Computed values

[r2SCAN+rVV10] I4/mmm In(101) on P-3m1 SnS2(0001) (remark: this method failed a lab check: work of separation): work of separation = 0.526 J m⁻²
[r2SCAN meta-GGA] La2NiGa4Sn2 (I4/mmm): colour parameter L* = 82, colour parameter a* = 3, CIELAB b* = 3, CIELAB chroma C* = 4
[r2SCAN meta-GGA] Ta2MoSi2 (P4/mbm): size of the Mo NMR quadrupolar coupling CQ = 2.11 MHz, highest nuclear quadrupole resonance frequency of molybdenum = 0.633 MHz, main component Vzz of the EFG tensor at Si = 1.86 ×10²¹ V/m², Si quadrupolar asymmetry parameter ηQ = 0.32
[r2SCAN with HSE06 band edges] RhF3 (R-3c), interstitial F, in the growth that favours it most: E_f(q = -1, EF = E_VBM) = 4.55 eV
[HSE06 hybrid DFT] K3Cu2NiF9 (P-3m1): computed minimum direct band gap = 3.11 eV
[r2SCAN+rVV10] SrGeSe2 (Pmc21), temp. 300 K: 50% thermal conductivity accumulation frequency = 51 1/cm, 90% thermal conductivity accumulation frequency = 120 1/cm
[r2SCAN meta-GGA] dititanium oxide (P42/mnm): net spin moment = 0.00 Bohr magnetons per atom
[HSE06 hybrid DFT] K2NaIrH6 (Fm-3m), (110) surface plane, film 11.3 angstroms in thickness: surface formation energy = 0.44 J m⁻²